{"formula": "ReFePd", "sg": "P3m1", "xc": "PET-OMat-S (machine-learned potential)", "remark": "not the ground state", "unit-cell volume (3 atoms) [Å³]": 40.65}
{"formula": "orthorhombic VW", "sg": "#65", "xc": "MS-PBEl", "unit-cell volume [Å³]": 58.26, "number of atoms in the cell": 4}